DFT results

Compound, Symmetry, Method, Maximum sphere-projected spin moment [Bohr magnetons]
Rb2KPdF6, "I4/m, No. 87", r2SCAN, 0.61
ScMn2Pd8, "C2/m, No. 12", r2SCAN, 4.14
MnFe2Cl8, "C2/m, No. 12", r2SCAN+U+rVV10, 4.45
V7S8, "C2, No. 5", r2SCAN, 2.09
Mn2AlC, "R3m, No. 160", r2SCAN, 2.34
Fe2TcBr8, "C2/m, No. 12", r2SCAN+U+rVV10, 3.51
Mg3VO4, "P2/c, No. 13", r2SCAN+U, 2.20
MgTaCo2, Fm-3m, r2SCAN, 1.30